Computed values

Q: What does PBEsol give for orthorhombic ZnGe (space group Cmc2$_{1}$, #36)?
A: The volume of the conventional unit cell is 157.5 Å³ and the number of formula units Z is 4.

Q: What does PET-MAD-S 1.6 (machine-learned potential) give for orthorhombic MgPt$_{2}$Al$_{2}$ (space group Pmmn, #59)?
A: The volume of the conventional unit cell (10 atoms) is 166.6 Å³.

Task: estimate the r2SCAN result for orthorhombic InGaSn$_{4}$ (space group Immm, #71).
Answer: volume of the conventional unit cell 311.9 Å³ and number of formula units Z 2

Task: estimate the r2SCAN result for rhombohedral La$_{2}$Co$_{15}$Al$_{2}$ (space group R$\bar{3}$m, #166).
Answer: volume of the conventional unit cell (hexagonal axes, 57 atoms) 763.8 Å³ and volume per atom 13.40 Å³

Q: What does r2SCAN give for orthorhombic NiGeS (space group Pmn2$_{1}$, #31)?
A: The volume of the conventional unit cell is 90.78 Å³, the number of formula units Z is 2 and the volume per atom is 15.13 Å³.

Task: estimate the PBE result for rock-salt YAs (space group Fm$\bar{3}$m, #225).
Answer: volume of the conventional unit cell (Z = 4) 197.8 Å³

Task: estimate the TPSS result for B2 YRh (space group Pm-3m).
Answer: volume of the conventional unit cell 39.67 Å³ and number of formula units Z 1

Task: estimate the r2SCAN result for Ag3VO4 (space group Pmn21).
Answer: volume of the conventional unit cell (Z = 2) 234.7 Å³

Q: What does SevenNet-0 (machine-learned potential) give for tetragonal Sr$_{2}$Pd$_{4}$ZnSi$_{3}$ (space group P$\bar{4}$m2, #115)?
A: The volume of the conventional unit cell (Z = 1) is 190.8 Å³.

Task: estimate the PBE result for NdFe3B4 (space group Pm, No. 6).
Answer: volume of the conventional unit cell 83.94 Å³ and number of formula units Z 1

Q: What does r2SCAN give for cubic LiPbIrH$_{6}$ (space group F$\bar{4}$3m, #216)?
A: The volume of the conventional unit cell is 389.9 Å³ and the number of atoms in the cell is 36.

Q: What does r2SCAN+rVV10 give for triclinic C$_{7}$H$_{5}$Cl$_{2}$FN$_{2}$O$_{3}$ (space group P$\bar{1}$, #2)?
A: The volume of the conventional unit cell is 434.4 Å³, the number of atoms in the cell is 40 and the volume per atom is 10.86 Å³.

Task: estimate the PBE+D3(BJ) result for YTaSe6 (space group Pm).
Answer: volume of the conventional unit cell 182.4 Å³ and number of atoms in the cell 8

Task: estimate the r2SCAN result for cubic YCu (space group Pm$\bar{3}$m, #221).
Answer: volume of the conventional unit cell (Z = 1) 41.52 Å³

Q: What does PBEsol give for tetragonal UCuP$_{2}$ (space group I4/mmm, #139)?
A: The volume of the conventional unit cell is 252.1 Å³, the number of formula units Z is 4 and the volume per atom is 15.76 Å³.

Q: What does PBE give for Na2NiO6 (space group R-3)?
A: The volume of the conventional unit cell (hexagonal axes, Z = 3) is 298.3 Å³ and the volume per atom is 11.05 Å³.

Task: estimate the vdW-DF3-opt1 result for trigonal Nb$_{2}$WSi$_{3}$C$_{6}$ (space group P3m1, #156).
Answer: volume of the conventional unit cell 144.1 Å³ and number of atoms in the cell 12

Task: estimate the SCAN+rVV10 result for trigonal HgGaTeI (space group P3m1, #156).
Answer: volume of the conventional unit cell 132.1 Å³, number of formula units Z 1 and volume per atom 33.03 Å³

Task: estimate the r2SCAN result for orthorhombic KAuS (space group Cmcm, #63).
Answer: volume of the conventional unit cell (Z = 4) 331.0 Å³

Task: estimate the EAM (force field) result for tetragonal Ta$_{2}$Co (space group I4/mcm, #140).
Answer: volume of the conventional unit cell (12 atoms) 188.8 Å³

Task: estimate the RPBE result for matlockite-type BaClF (space group P4/nmm, #129).
Answer: volume of the conventional unit cell 153.2 Å³ and number of atoms in the cell 6

Q: What does r2SCAN give for CaAl2O4 (space group P63)?
A: The volume of the conventional unit cell (Z = 6) is 535.9 Å³.

Task: estimate the r2SCAN+rVV10 result for orthorhombic CuHgAlTe$_{3}$ (space group C222$_{1}$, #20).
Answer: volume of the conventional unit cell 705.4 Å³ and number of formula units Z 4

Q: What does SevenNet-0 (machine-learned potential) give for hexagonal Ni$_{3}$CuSn$_{2}$ (space group P$\bar{6}$m2, #187)?
A: The volume of the conventional unit cell is 87.12 Å³ and the number of atoms in the cell is 6.